DFT results

| formula | space group | method | result |
|---|---|---|---|
| yttrium selenide (YSe) | P6₃/mmc | r2SCAN | cell volume (4 atoms) 97.16 Å³ |
| Nb3TiC2Ge2 | P3m1 | PBEsol | cell volume 110.3 Å³; number of atoms in the cell 8 |